First-principles data

Task: estimate the HSE06 + spin-orbit coupling result for the ZnS/ZnSTe (18.75% Te) heterojunction, strained to ZnS0.8125Te0.1875 (001).
Answer: electron barrier from the first layer into the second -0.0763 eV, hole barrier from the first layer into the second -0.651 eV, calculated first layer's gap 3.19 eV and calculated second layer's gap 2.46 eV

Q: What does HSE06 + spin-orbit coupling give for the ZnSeTe (87.5% Te)/InAs heterojunction, strained to InAs (110) (remark: this method failed a lab check: barrier for electrons)?
A: The electron barrier from the first layer into the second is -1.336 eV.

Q: What does HSE06 + spin-orbit coupling give for In0.75Al0.25As/In0.875Al0.125As0.9375P0.0625 on InP(001)?
A: The electron barrier from the first layer into the second is -0.147 eV, the hole barrier from the first layer into the second is -0.075 eV, the calculated first layer's gap is 0.878 eV and the calculated second layer's gap is 0.657 eV.

Q: What does HSE06 + spin-orbit coupling give for the GaAs/InGaP (18.75% In) heterojunction, strained to GaAs (110)?
A: The electron barrier from the first layer into the second is 0.222 eV, the hole barrier from the first layer into the second is 0.385 eV, the calculated first layer's gap is 1.304 eV and the calculated second layer's gap is 1.911 eV.

Task: estimate the HSE06 + spin-orbit coupling result for the In0.125Al0.5Ga0.375Sb/In0.125Al0.875As0.375Sb0.625 heterojunction, strained to InAs (001).
Answer: electron barrier from the first layer into the second -0.098 eV, hole barrier from the first layer into the second 0.393 eV, calculated first layer's gap 1.132 eV and calculated second layer's gap 1.427 eV

Task: estimate the a dielectric-dependent hybrid + spin-orbit coupling result for the NaTaO3/K0.5Na0.5NbO3 heterojunction, strained to NaTaO3 (001) (remark: this method failed a lab check: barrier for electrons).
Answer: electron barrier from the first layer into the second -0.963 eV

Task: estimate the HSE06 + spin-orbit coupling result for the AlGaSb (50% Al)/In0.6875Al0.3125As0.8125Sb0.1875 heterojunction, strained to In0.9375Al0.0625As (001).
Answer: electron barrier from the first layer into the second -0.871 eV, hole barrier from the first layer into the second 0.407 eV, calculated first layer's gap 1.17 eV and calculated second layer's gap 0.704 eV

Task: estimate the HSE06 + spin-orbit coupling result for the Si0.4375Ge0.5Sn0.0625/Si heterojunction, strained to Si0.75Ge0.25 (001).
Answer: electron barrier from the first layer into the second -0.315 eV, hole barrier from the first layer into the second 0.613 eV, calculated first layer's gap 0.663 eV and calculated second layer's gap 0.961 eV